{"formula": "V2PdCa2O8", "sg": "P-1, #2", "xc": "HSE06", "calculated band gap [eV]": 3.40}
{"formula": "Cu7S5SeTe", "sg": "R3m", "case": "at 3 GPa", "xc": "r2SCAN", "calculated band gap [eV]": 0.00}
{"formula": "lisiguangite (PtCuBiS3)", "xc": "HSE06", "calculated band gap [eV]": 1.27}
{"formula": "NbSr7Si2N9", "sg": "P21/m, #11", "xc": "HSE06", "calculated band gap [eV]": 2.70}
{"formula": "Ag4Au", "sg": "R-3m, #166", "case": "(10-11) slab, 7.4 Å thick", "xc": "HSE12s", "calculated band gap [eV]": 0.00}
{"formula": "KNH2SO3", "sg": "Pbcm, #57", "xc": "HSE06", "calculated band gap [eV]": 7.15}
{"formula": "H3OSbF6", "sg": "I213, #199", "xc": "HSE06", "calculated band gap [eV]": 7.45}
{"formula": "ZrKCl14", "sg": "P1, #1", "xc": "r2SCAN+rVV10", "calculated band gap [eV]": 0.57}
{"formula": "Sr2Pb3O8", "sg": "C2/m", "xc": "HSE06", "calculated band gap [eV]": 2.45}
{"formula": "Be5Te3Se2", "sg": "I-4m2, #119", "xc": "HSE06", "calculated band gap [eV]": 2.66}
{"formula": "CdPb2I6", "sg": "P-31m, #162", "xc": "r2SCAN+D3(BJ)", "calculated band gap [eV]": 2.62}
{"formula": "LaTm3S6", "sg": "P21/m", "xc": "HSE06", "remark": "4f levels left out", "calculated band gap [eV]": 1.80}
{"formula": "AlBiSr3O6", "sg": "P21/c, #14", "xc": "HSE06", "calculated band gap [eV]": 3.08}
{"formula": "Ba3Ho2P4S16", "sg": "Pbcn", "case": "on the r2SCAN structure", "xc": "G0W0@HSE06", "remark": "4f levels left out", "calculated band gap [eV]": 4.36}
{"formula": "Al2SnSe", "sg": "I-42d", "case": "+1% biaxial strain in the (110) plane", "xc": "rVV10", "calculated band gap [eV]": 0.71}
{"formula": "NaBiMn2Cl8", "sg": "P2/m", "xc": "HSE06", "calculated band gap [eV]": 3.94}
{"formula": "AgCs2As", "sg": "Cmcm, #63", "case": "+3% (001) biaxial strain", "xc": "PBEsol", "calculated band gap [eV]": 1.02}
{"formula": "SnCdCu2Te4", "sg": "I-4, #82", "xc": "HSE06", "calculated band gap [eV]": 0.55}
{"formula": "LiKO", "sg": "Cmce, #64", "case": "[100], [010] shear strain component = +0.75%", "xc": "DD-RSH-CAM", "calculated band gap [eV]": 6.21}
{"formula": "Ti2BiRbO6", "sg": "C2/c, #15", "xc": "r2SCAN", "calculated band gap [eV]": 3.98}
{"formula": "CoIr9Ru2", "sg": "P4/mmm, #123", "case": "-1% (100) biaxial strain", "xc": "PBEsol", "calculated band gap [eV]": 0.00}
{"formula": "MnPbGe2Cl8", "sg": "P-1, #2", "xc": "r2SCAN+U+rVV10", "calculated band gap [eV]": 3.50}
{"formula": "YLuBa3S6", "sg": "R-3c, #167", "xc": "HSE06", "calculated band gap [eV]": 3.20}
{"formula": "ScAuSb2", "sg": "Cm", "xc": "r2SCAN", "calculated band gap [eV]": 0.00}